Computed values

[MACE-MPA-0 (machine-learned potential)] Pb3ZrTiRuO9 [Amm2, #38]: volume of the unit cell = 410.3 Å³, number of formula units Z = 2, volume per atom = 13.68 Å³
[r2SCAN] Ba6IrAg2 [P2_1/c, #14]: volume of the unit cell (Z = 2) = 812.2 Å³, volume per atom = 45.12 Å³
[r2SCAN] Mo2CrRuN4 [P3m1, #156]: volume of the unit cell (8 atoms) = 75.68 Å³
[r2SCAN] Ca3Al2N4 [C2/c, #15]: volume of the unit cell (Z = 4) = 477.0 Å³